Calculated properties

Q: What does r²SCAN+rVV10 give for monoclinic GaTe (C2/m)?
A: The average QTAIM atomic volume of Ga is 19.2 Å³ and the average QTAIM atomic volume of Te is 41.7 Å³.

Q: What does rMS-RPBEl give for Au2AgZn (P4/mmm)?
A: The DOS within ~0.2 eV of EF is 0.265 states/eV per atom and the average band velocity magnitude at EF is 11.45 10⁵ m/s.

Q: What does r²SCAN+rVV10 with HSE06 band edges give for the Fm-3m PbS(100)/Pnma Sb2Se3(100) heterointerface?
A: The VBO (film − the substrate) is 1.04 eV.

Q: What does r²SCAN+rVV10 give for C10H22MgN4O16P4 (P-1)?
A: The energy above the convex hull is 192 meV/atom, the energy of cohesion is 4.63 eV atom⁻¹ and the mass per unit volume is 1.95 g cm⁻³.

Task: estimate the r²SCAN+rVV10 result for RbPbScBr6 (P-31c).
Answer: electron band mass 37.00 m_e

Q: What does DFT-HSE06 give for In6Se7 (P21/m)?
A: The electron band mass is 0.28 m_e.

Task: estimate the DFT-r2SCAN result for alpha-copper pyrophosphate (C2/c) (at T = 300 K).
Answer: median speed of heat-carrying phonons along the highest-κ direction 2.1 km/s

Q: What does DFT-r2SCAN give for In on Cd's site next to a vacancy of Te in zinc-blende CdTe (F-43m)?
A: The association energy (positive if bound) for In_Cd^{•} + V_Te^{••} → (In_Cd-V_Te)^{•••} is -0.89 eV and the association energy (positive if bound) for In_Cd^{•} + V_Te^{×} → (In_Cd-V_Te)^{•} is 0.53 eV.

Task: estimate the HSE06 on a learned potential's paths result for vacancy-mediated oxygen self-diffusion in gadolinium ruthenate (Gd2Ru2O7) (Fd-3m) (ion charge: -2, path: the easiest).
Answer: migration energy barrier 0.72 eV

Q: What does r²SCAN with HSE06 band edges give for the oxygen vacancy (V_O) in Na2PdO2 (Immm)?
A: The PL FWHM (300 K, hole capture, initial charge -1) is 0.46 eV.

Q: What does r²SCAN with HSE06 band edges give for antisite arsenic on the phosphorus sublattice (As_P) in CdSiAsP (I212121) (defect formation energy minimized over growth conditions)?
A: The energy of defect formation with the Fermi level at the gap centre is 0.03 eV.

Task: estimate the DFT-r2SCAN result for NdAu2Ge2 (I4/mmm).
Answer: density of states at the Fermi level with spin-orbit coupling 0.25 per eV per atom

Task: estimate the DFT-r2SCAN result for Ba5SrO6 (C2/m).
Answer: percent expansion of the a axis for 1% volume expansion 0.33, relative change in lattice constant b (%) for a volume expansion of 1% 0.34 and percent change in lattice parameter c per 1% change in volume 0.33

Q: What does DFT-r2SCAN give for CeZn2Al2 (I4/mmm)?
A: The occupation n_3p per Al atom is 2.6 and the centroid of the occupied Al 3p PDOS (EF = 0) is -3.02 eV.

Q: What does r²SCAN+SOC give for electron transport in pyrochlore lutetium titanate (Fd-3m)?
A: The thermopower at 600 K for a doping level of 1e+18 cm⁻³ is -687 uV/K, the thermopower at 600 K for a doping level of 1e+19 cm⁻³ is -489 uV/K, the thermopower at 600 K for a doping level of 1e+20 cm⁻³ is -302 uV/K and the thermopower at 600 K for a doping level of 1e+21 cm⁻³ is -158 uV/K.

Q: What does r²SCAN+U give for PbNpF6 (Fm-3m)?
A: The avg. Bader charge (Pb) is 1.69 e, the avg. Bader charge (Np) is 2.82 e and the avg. Bader charge (F) is -0.75 e.

Task: estimate the DFT-HSE06 result for AuAsTe (Pca21).
Answer: calculated single-layer band gap 1.62 eV

Task: estimate the r²SCAN+U result for Ba2Cu2FeF12 (P-1).
Answer: me* at 14° from a 7.7 m_e and electron m* at 18° relative to [01−1] 19 m_e

Q: What does DFT-r2SCAN give for NdCr2Si2 (I4/mmm)?
A: The imaginary dielectric function ε2 (interband only) at 3 eV is 17 and the imaginary dielectric function ε2 (interband only) at 5 eV is 7.8.

Q: What does DFT-HSE06 give for K5TaO4Cl2 (Amm2)?
A: The calculated electronic band gap is 5.3 eV.

Task: estimate the DFT-r2SCAN result for ZrNiRhIn (F-43m).
Answer: real part ε1 of the complex permittivity for 633 nm light 7.8 and ε2 at 633 nm 11

Q: What does r²SCAN with HSE06 band edges give for an antimony interstitial (Sb_i) in Na3SbO3 (I-43m) (defect formation energy minimized over growth conditions) (remark: further charges may be stable)?
A: The charge-state +1 formation energy (EF at the VB maximum) is 1.93 eV, the charge-state 0 formation energy (EF at the VB maximum) is 3.96 eV, the charge-state -1 formation energy (EF at the VB maximum) is 6.42 eV and the charge-state -2 formation energy (EF at the VB maximum) is 10.98 eV.

Q: What does DFT-r2SCAN give for Ta3NbGe2C2 (P3m1)?
A: The DOS at EF is 0.30 per eV per atom.

Q: What does r²SCAN+U give for Ba2UCmO6 (Fm-3m)?
A: The electron band mass is 2.30 m_e.

Q: What does DFT-r2SCAN give for ZnPd2AuO6 (Cmmm)?
A: The 3d-projected local density of states at the Fermi level per eV per zinc atom is 0.002, the 4d-projected local density of states at the Fermi level per eV per palladium atom is 0.27, the 5d-projected local density of states at the Fermi level per eV per gold atom is 0.047 and the 2p-projected local density of states at the Fermi level per eV per oxygen atom is 0.077.

Task: estimate the r²SCAN+rVV10 result for Ag5BiCl12 (P-1).
Answer: energy above the convex hull 34 meV/atom, energy of cohesion 2.60 eV atom⁻¹, mass per unit volume 4.36 g cm⁻³ and ΔEf with SOC -0.683 eV atom⁻¹

Task: estimate the DFT-r2SCAN result for SrPt2ZnGa (I-4m2).
Answer: zz component of the Sr electric-field-gradient tensor in its principal axis system 5.25 ×10²¹ V/m², EFG asymmetry parameter η at the Sr site 0.00, absolute value of the nuclear quadrupole coupling constant of strontium 38.7 MHz, highest Sr NQR frequency 6.46 MHz, zz component of the Zn electric-field-gradient tensor in its principal axis system 1.48 ×10²¹ V/m² and EFG asymmetry parameter η at the Zn site 0.00

Task: estimate the DFT-HSE06 result for Rb2NbCl6 (I4/mmm).
Answer: calculated Eg (direct) 1.58 eV

Q: What does SOGGA give for Ba2Cu (P-3m1)?
A: The formation enthalpy is 0.1 eV atom⁻¹.

Task: estimate the DFT-r2SCAN result for a (301)-oriented surface of kyawthuite (bismuth antimonate) (outermost layer BiSbO4, subsurface BiSbO4).
Answer: E_surf 1.3 J/m²

Task: estimate the GLLB-SC result for Y2TaNbO8 (Pnc2) (at a pressure of 12 GPa).
Answer: calculated electronic band gap 5.7 eV

Task: estimate the r²SCAN+rVV10 result for a (100)-oriented C3H8Cl5N2NaO2Os surface (P-1) (outermost layer Cl (out of H2ClO), subsurface H2O (out of H2ClO) and Cl).
Answer: on-site magnetic moment μ of the outermost Os atoms 1.02 μB